HSE06 predicts that Mo1 S4 W1 (space group P-6m2) has an ε_inf of 10.8, a refractive index of 3.28, a Δn of 1.379, an optical reflectivity at photon energies below E_g of 0.284 and an electronic dipole polarizability of 19.8 Å³ per formula unit.

r2SCAN+rVV10 predicts that SrCaPbBr6 (space group P42nm) has a mean Bader charge on strontium atoms of 1.60 e, a mean Bader charge on calcium atoms of 1.58 e, a mean Bader charge on lead atoms of 1.24 e and a mean Bader charge on bromine atoms of -0.74 e.

r2SCAN predicts that Ag7 F12 Pd1 (space group R-3) has a mean Bader charge on silver atoms of 0.88 e, a mean Bader charge on palladium atoms of 1.75 e and a mean Bader charge on fluorine atoms of -0.66 e.

r2SCAN+rVV10 shifted to the HSE06 gap predicts that C16H13Cl2P (space group P-1) has an absorption threshold for vertical transitions at α = 10 μm⁻¹ of 3.33 eV, an α at 589 nm (direct transitions only) of 0.00 per μm and an ideal solar cell efficiency for a 0.5 μm thick absorber with direct absorption only of 4.7 %.

r2SCAN predicts that As1 Ba1 O6 Rh1 (space group P312) has a basal-plane hole effective mass of 5.6 m₀ and a hole effective mass along the c axis of 6.5 m₀.

r2SCAN gives BiHfTaO6 (space group P-31c) a Fröhlich α (electrons) of 2.58, a polaronic binding energy of a conduction electron of 169 meV, a m*_pol (electron) of 1.4 m₀, a Frohlich coupling strength for holes of 2.13, an E_bind of the hole polaron of 139 meV and a polaronic hole mass of 0.87 m₀.

r2SCAN+rVV10 predicts that Ba1 In2 Se4 (space group Fddd) has a density-of-states mass of conduction electrons of 0.26 m₀, a conduction band effective density of states N_c at 300 K of 3.4e+18 cm⁻³, an E_CB2 − E_CB1 of 0.38 eV, a hole effective mass of 1.3 m₀, a hole density-of-states effective mass of 2.7 m₀ and an effective density of states for holes at T = 300 K of 1.1e+20 cm⁻³.

r2SCAN+rVV10 shifted to the HSE06 gap predicts that Nb1 S4 (space group C2/c) has a RI (589 nm, ⊥ bc plane) of 3.66, a refractive index n_b at 589 nm of 2.80 and an index of refraction along c at a wavelength of 589 nm of 2.93.

r2SCAN gives Mg2 S3 Y1 (space group P-3m1) a reflectance at a wavelength of 450 nm of 15 %, a reflectance at a wavelength of 550 nm of 9 %, a reflectance at a wavelength of 633 nm of 16 % and a reflectance at a wavelength of 650 nm of 15 %.

r2SCAN predicts that Sr2ZnPdO5 (space group Cmc21) has a hull distance of 63 meV per atom, an E_coh of 4.51 eV per atom and a ρ of 5.92 g/cc.

r2SCAN+rVV10 predicts that Mg1 Te2 Zn1 (space group P3m1) has an isochoric specific heat capacity (298 K) of 0.275 J g⁻¹ K⁻¹.

r2SCAN+U predicts that MgNiSiO4 olivine has a hull distance of 29 meV per atom and a ρ of 4.07 g/cc.